rhombohedral Ba4N2HBr (space group R-3m), +1.5% biaxial strain parallel to (0001)
functional: HSE
calculated energy band gap: 1.99 eV

orthorhombic LiO2I (space group Cmcm)
functional: DD-RSH-CAM
calculated energy band gap: 2.96 eV

rhombohedral SrCa2(OH)F5 (space group R-3m)
functional: r²SCAN
calculated energy band gap: 5.27 eV

monoclinic Tb5Br8 (space group C2/m)
functional: HSE
remark: 4f levels left out
calculated energy band gap: 0.00 eV

tetragonal Ni4ZnAl3 (space group P4/mmm), (110) slab, film 6.1 angstroms in thickness
functional: AM05
calculated energy band gap: 0.00 eV

tetragonal As2O5
functional: r²SCAN
calculated energy band gap: 2.34 eV

orthorhombic Ca2Ni2Si (space group Fdd2)
functional: HSE
calculated energy band gap: 0.00 eV

monoclinic Ru3Ni3Ge2Si2 (space group Cm)
functional: DFT-LDA
calculated energy band gap: 0.00 eV